compound; space group; system; theory; remark; result
CdSnAsP; Cc; electron transport; HSE06 + SOC; -; "Seebeck coefficient at 900 K (doping 1e+18 per cm³) -293 μV/K; Seebeck coefficient at 900 K (doping 1e+19 per cm³) -133 μV/K"
zavaritskite (BiOF); P4/nmm; electron transport; r2SCAN + SOC; -; "Seebeck coefficient at 900 K (doping 1e+18 per cm³) -588 μV/K; Seebeck coefficient at 900 K (doping 1e+19 per cm³) -390 μV/K; Seebeck coefficient at 900 K (doping 1e+20 per cm³) -202 μV/K; Seebeck coefficient at 900 K (doping 1e+21 per cm³) -84 μV/K"
BaSe2; C2/c; electron transport; HSE06 + SOC; -; "Seebeck coefficient at 900 K (doping 1e+18 per cm³) -734 μV/K; Seebeck coefficient at 900 K (doping 1e+19 per cm³) -535 μV/K; Seebeck coefficient at 900 K (doping 1e+20 per cm³) -337 μV/K; Seebeck coefficient at 900 K (doping 1e+21 per cm³) -133 μV/K"
BaAuTeF; P4/nmm; electron transport; HSE06 + SOC; -; "Seebeck coefficient at 900 K (doping 1e+18 per cm³) -561 μV/K; Seebeck coefficient at 900 K (doping 1e+19 per cm³) -364 μV/K; Seebeck coefficient at 900 K (doping 1e+20 per cm³) -180 μV/K; Seebeck coefficient at 900 K (doping 1e+21 per cm³) -67 μV/K"
CaGaN; P4/nmm; electron transport; r2SCAN + SOC; The undoped crystal's own electrons and holes change the coefficient by 10 μV/K or more up to 10²¹ per cm³ at 300 K, up to 10²¹ at 600 K and up to 10²¹ at 900 K, and the second set's often at heavier doping and lower temperature too. Those values hang on the overlap, and on giving electrons and holes the same relaxation time. r2SCAN can close a real gap. HSE06 gives these bands no gap; "Seebeck coefficient at 900 K (doping 1e+18 per cm³) -17 μV/K; Seebeck coefficient at 900 K (doping 1e+19 per cm³) -17 μV/K; Seebeck coefficient at 900 K (doping 1e+20 per cm³) -16 μV/K; Seebeck coefficient at 900 K (doping 1e+21 per cm³) -15 μV/K"
Li3DySb2; P-3m1; electron transport; HSE; -; "Seebeck coefficient at 900 K (doping 1e+18 per cm³) -16 μV/K; Seebeck coefficient at 900 K (doping 1e+19 per cm³) -56 μV/K; Seebeck coefficient at 900 K (doping 1e+20 per cm³) -201 μV/K; Seebeck coefficient at 900 K (doping 1e+21 per cm³) -107 μV/K"
KNaSe; Pnma; holes; HSE06 + SOC; -; "Seebeck coefficient at 900 K (doping 1e+18 per cm³) 756 μV/K; Seebeck coefficient at 900 K (doping 1e+19 per cm³) 557 μV/K; Seebeck coefficient at 900 K (doping 1e+20 per cm³) 360 μV/K; Seebeck coefficient at 900 K (doping 1e+21 per cm³) 172 μV/K"
CrO2F2; P2_1/c; p-type transport; HSE06 + SOC; The holes are so heavy that they may hop rather than move in bands, which the calculation assumes; "Seebeck coefficient at 900 K (doping 1e+18 per cm³) 879 μV/K; Seebeck coefficient at 900 K (doping 1e+19 per cm³) 681 μV/K; Seebeck coefficient at 900 K (doping 1e+20 per cm³) 482 μV/K; Seebeck coefficient at 900 K (doping 1e+21 per cm³) 282 μV/K"
SrRh2Ga2; Fddd; holes; HSE06 + SOC; -; "Seebeck coefficient at 900 K (doping 1e+18 per cm³) -46 μV/K; Seebeck coefficient at 900 K (doping 1e+19 per cm³) -35 μV/K; Seebeck coefficient at 900 K (doping 1e+20 per cm³) 68 μV/K; Seebeck coefficient at 900 K (doping 1e+21 per cm³) 141 μV/K"
MgMoO4·H2O; P-1; electrons; HSE06 + SOC; -; "Seebeck coefficient at 900 K (doping 1e+18 per cm³) -822 μV/K; Seebeck coefficient at 900 K (doping 1e+19 per cm³) -624 μV/K; Seebeck coefficient at 900 K (doping 1e+20 per cm³) -426 μV/K; Seebeck coefficient at 900 K (doping 1e+21 per cm³) -230 μV/K"
DySI; Pmmn; electrons; r2SCAN + SOC; -; "Seebeck coefficient at 900 K (doping 1e+18 per cm³) -798 μV/K; Seebeck coefficient at 900 K (doping 1e+19 per cm³) -600 μV/K; Seebeck coefficient at 900 K (doping 1e+20 per cm³) -402 μV/K; Seebeck coefficient at 900 K (doping 1e+21 per cm³) -208 μV/K"
Mg2InTaO6; R3; electron transport; r2SCAN + SOC; -; "Seebeck coefficient at 900 K (doping 1e+18 per cm³) -755 μV/K; Seebeck coefficient at 900 K (doping 1e+19 per cm³) -556 μV/K; Seebeck coefficient at 900 K (doping 1e+20 per cm³) -359 μV/K; Seebeck coefficient at 900 K (doping 1e+21 per cm³) -169 μV/K"